First-principles data

Q: What does r2SCAN+rVV10 give for Sn₃Co₃As₄ (Pc)?
A: The unit cell volume (40 atoms) is 712.4 Å³.

Q: What does r2SCAN meta-GGA give for Ga₅InP₆ (P3m1)?
A: The unit-cell volume (12 atoms) is 253.2 Å³.

Q: What does r2SCAN+rVV10 give for RuMg₂Cl₆ (C2/m)?
A: The conventional cell volume is 379.8 Å³ and the number of formula units Z is 2.

Q: What does PET-MAD-S 1.6 (machine-learned potential) give for SnAu₄K₄Ge (C2)?
A: The unit cell volume is 561.9 Å³ and the number of formula units Z is 2.

Task: estimate the DFT-LDA result for VNb₁₅N₂₀ (Cm).
Answer: volume of the conventional unit cell (Z = 2) 773.3 Å³

Q: What does PET-MAD-S 1.6 (machine-learned potential) give for ZnSnCaSb₂ (Cmc2₁) (remark: doubtful: it relaxed to a cell whose proportions differ from the given one's by over 8%)?
A: The unit cell volume (20 atoms) is 559.4 Å³.

Q: What does r2SCAN meta-GGA give for Ca₃ScB₃O₉ (Ama2)?
A: The conventional cell volume is 739.2 Å³ and the number of atoms in the cell is 64.

Task: estimate the revPBE result for Sr₂Si₅N₈ (Pmn2₁).
Answer: cell volume V 377.7 Å³ and number of formula units Z 2

Q: What does WC give for half-Heusler SnPtMg?
A: The volume of the unit cell is 252.7 Å³ and the number of atoms in the cell is 12.

Task: estimate the SevenNet-l3i5+D3(BJ) (machine-learned potential) result for ordered W₀.₂₅Mo₀.₇₅Se₁.₅Te₀.₅ (Pm).
Answer: cell volume V 253.4 Å³, number of atoms in the cell 12 and volume per atom 21.12 Å³

Q: What does PET-OMat-S (machine-learned potential) give for rock-salt YAs (Fm3̄m)?
A: The cell volume V (8 atoms) is 198.2 Å³.

Task: estimate the HSE06 hybrid DFT result for 2H-GaS.
Answer: unit cell volume (8 atoms) 191.8 Å³ and volume per atom 23.97 Å³

Task: estimate the r2SCAN meta-GGA result for InScY₂ (Imm2).
Answer: conventional cell volume (8 atoms) 222.9 Å³

Q: What does GGA-PBEsol give for GaSrLiP₂ (I4̄m2)?
A: The unit cell volume (Z = 2) is 192.3 Å³ and the volume per atom is 19.23 Å³.

Q: What does r2SCAN meta-GGA give for Al₂Pd (Fm3̄m)?
A: The cell volume V is 205.6 Å³ and the number of atoms in the cell is 12.

Task: estimate the r2SCAN+rVV10 result for Ir2As2TeSe (P21).
Answer: unit-cell volume 224.6 Å³, number of atoms in the cell 12 and volume per atom 18.72 Å³

Task: estimate the r2SCAN meta-GGA result for Y6Ru5Ag (Immm).
Answer: volume of the unit cell (Z = 2) 482.9 Å³ and volume per atom 20.12 Å³

Task: estimate the PBE+D3 result for InAlAsBi (Pmm2).
Answer: volume of the unit cell (4 atoms) 122.8 Å³ and volume per atom 30.69 Å³

Q: What does GGA-PBEsol give for WSb2 (Pnnm)?
A: The cell volume V is 135.2 Å³ and the number of formula units Z is 2.

Task: estimate the AM05 result for Cs2Ba3Sr3 (R3m).
Answer: unit-cell volume (hexagonal axes) 1377 Å³ and number of atoms in the cell 24

Q: What does r2SCAN+rVV10 give for PtPdSc₂Ca (Cmcm)?
A: The volume of the unit cell is 446.0 Å³ and the number of formula units Z is 4.

Task: estimate the Stillinger-Weber (force field) result for Hg₃S₂Se (P31m).
Answer: cell volume (Z = 2) 312.9 Å³ and volume per atom 26.08 Å³

Q: What does r2SCAN+U give for Ni₃Ba₂NaO₆ (C2/m)?
A: The conventional cell volume is 667.7 Å³ and the number of atoms in the cell is 48.

Task: estimate the r2SCAN meta-GGA result for Ga (R-3m).
Answer: cell volume V (hexagonal axes, 36 atoms) 780.1 Å³

Task: estimate the r2SCAN meta-GGA result for Al₂Mo₃Nb₃ (R32).
Answer: unit-cell volume (hexagonal axes, 24 atoms) 389.5 Å³

Q: What does r2SCAN meta-GGA give for Bi₃Ag₅Sr (P1)?
A: The unit-cell volume (72 atoms) is 1874 Å³.

Task: estimate the r2SCAN meta-GGA result for ZnHg₂PbF₈ (P2/m).
Answer: volume of the conventional unit cell (12 atoms) 172.7 Å³

Q: What does r2SCAN+rVV10 give for SrI2 (R-3)?
A: The conventional cell volume (hexagonal axes) is 3786 Å³ and the number of atoms in the cell is 54.

Q: What does rev-vdW-DF2 give for Ge₂SnCl₇F (Cm)?
A: The conventional cell volume (22 atoms) is 565.5 Å³ and the volume per atom is 25.71 Å³.

Task: estimate the DFT-LDA result for SiTe (Cmc2₁) (remark: doubtful: it relaxed to a cell whose proportions differ from the given one's by over 8%).
Answer: unit-cell volume 210.9 Å³ and number of formula units Z 4

Q: What does r2SCAN meta-GGA give for Nb3AuGa2 (Cmmm)?
A: The unit cell volume (Z = 2) is 200.6 Å³ and the volume per atom is 16.72 Å³.

Q: What does GFN1-xTB (tight binding) give for CuAu-ordered GaAs₀.₅P₀.₅?
A: The unit cell volume (4 atoms) is 92.80 Å³.